{"formula": "W3MoS4Te4", "sg": "Cm", "case": "sheet, 2 layers", "xc": "r²SCAN+rVV10", "cleavage energy [J/m²]": 0.32}
{"formula": "Ga₂SnI₆", "sg": "R3", "case": "atomically thin sheet, 4-layer", "xc": "r²SCAN+D3(BJ)", "cleavage energy [J/m²]": 0.18}